{"formula": "Rh4IrB4", "sg": "P63/mmc", "xc": "r2SCAN meta-GGA", "magnetic moment [μB/formula unit]": 0.00}
{"formula": "cubic NbSnTi2", "sg": "Fm-3m", "xc": "r2SCAN meta-GGA", "remark": "the magnetic order is undecided", "net magnetic moment [μB per formula unit]": 0.00}
{"formula": "chromium aluminum carbide MAX phase", "xc": "B3LYP", "remark": "in its own antiferromagnetic order", "magnetic moment [μB/formula unit]": 0.00}
{"formula": "tetragonal AlMn5Ti4", "sg": "P4/m", "xc": "r2SCAN meta-GGA", "magnetic moment per formula unit [μB]": 8.55}
{"formula": "rhombohedral Cr2MnNiO6", "sg": "R3", "xc": "DFT (PBE)", "magnetic moment [μB per formula unit]": 7.0}
{"formula": "orthorhombic zirconium pentatelluride", "sg": "Cmcm", "xc": "rev-vdW-DF2", "net moment [μB per formula unit]": 0.00}
{"formula": "orthorhombic Se3SnZr", "sg": "Pnma", "xc": "r2SCAN+rVV10", "net moment [μB/formula unit]": 0.00}
{"formula": "orthorhombic MnO3Pb2", "sg": "Immm", "xc": "HSEsol", "remark": "not the ground state", "total magnetic moment [μB per formula unit]": 3.69}
{"formula": "trigonal CrLiO4Rb", "sg": "P31c", "xc": "r2SCAN meta-GGA", "total spin moment per formula unit [μB]": 0.00}
{"formula": "tetragonal Ba3O5V", "sg": "I4/mcm", "xc": "r2SCAN+U", "remark": "the magnetic order is undecided", "net magnetic moment [μB/formula unit]": 0.00}
{"formula": "cubic AlMn3Ni4", "sg": "Im-3m", "xc": "r2SCAN meta-GGA", "magnetic moment per formula unit [μB]": 14.83}
{"formula": "Mg2Pt3O8", "sg": "R-3m", "xc": "B3LYP", "total magnetic moment [μB/formula unit]": 0.00}
{"formula": "cubic lithium orthosilicate", "sg": "P-43n", "xc": "PBE0", "magnetic moment per formula unit [μB]": 0.00}
{"formula": "Ca2FeTaO6", "sg": "P21/m", "xc": "r2SCAN+U", "magnetic moment [μB per formula unit]": 0.00}
{"formula": "tetragonal Fe6NiPt", "sg": "I4/mmm", "xc": "MS-B86bl", "remark": "another spin order may be lower", "magnetic moment [μB per formula unit]": 17.31}
{"formula": "MgGeTeO6", "sg": "P312", "xc": "DFT (PBEsol)", "total spin moment [μB per formula unit]": 0.00}
{"formula": "monoclinic O18Pb5SnTi6", "sg": "C2/m", "xc": "r2SCAN+rVV10", "total magnetic moment [μB per formula unit]": 0.00}
{"formula": "orthorhombic Mo3Sn4Y2", "sg": "Immm", "xc": "r2SCAN meta-GGA", "remark": "the magnetic order is undecided", "total spin moment [μB/formula unit]": 0.9}
{"formula": "tetragonal MnO6RuSr2", "sg": "I4/m", "xc": "r2SCAN+rVV10", "remark": "the magnetic order is undecided", "net magnetic moment [μB/formula unit]": 0.00}
{"formula": "hexagonal Ca3N3Ru", "sg": "P63/m", "xc": "r2SCAN meta-GGA", "net moment [μB/formula unit]": 0.00}
{"formula": "trigonal As2AuLaZn", "sg": "P3m1", "xc": "r2SCAN+rVV10", "total magnetic moment [μB per formula unit]": 0.00}
{"formula": "NaYGaSbO6", "sg": "Pc", "xc": "r2SCAN+rVV10", "net moment [μB/formula unit]": 0.00}
{"formula": "Fe3Co2NiSi2", "sg": "P42/mcm", "xc": "r2SCAN meta-GGA", "total magnetic moment [μB per formula unit]": 11.33}
{"formula": "δ-molybdenum mononitride", "sg": "P63mc", "xc": "AM05", "magnetic moment [μB/formula unit]": 0.00}
{"formula": "monoclinic F3InV", "sg": "C2/m", "xc": "vdW-DF", "remark": "other calculations of this phase find no net moment", "total spin moment per formula unit [μB]": 2.5}
{"formula": "orthorhombic Ba3O5Zn2", "sg": "Pbca", "xc": "r2SCAN meta-GGA", "net magnetic moment per formula unit [μB]": 0.00}
{"formula": "orthorhombic BRhSc", "sg": "Pbam", "xc": "r2SCAN meta-GGA", "total spin moment per formula unit [μB]": 0.00}
{"formula": "orthorhombic Be4GeRh5", "sg": "Cmmm", "xc": "r2SCAN meta-GGA", "magnetic moment per formula unit [μB]": 0.00}
{"formula": "hexagonal FeGeMo", "sg": "P-62m", "xc": "DFT (PBEsol)", "remark": "not the ground state", "total magnetic moment [μB/formula unit]": 1.90}
{"formula": "cubic I6Na2Pt", "sg": "Fm-3m", "xc": "r2SCAN meta-GGA", "magnetic moment [μB per formula unit]": 0.00}
{"formula": "tetragonal CaFe2P2", "sg": "I4/mmm", "xc": "DFT (PBEsol)", "total magnetic moment [μB per formula unit]": 0.00}
{"formula": "tetragonal zinc tin phosphide", "sg": "P-4m2", "xc": "r2SCAN meta-GGA", "total magnetic moment per formula unit [μB]": 0.00}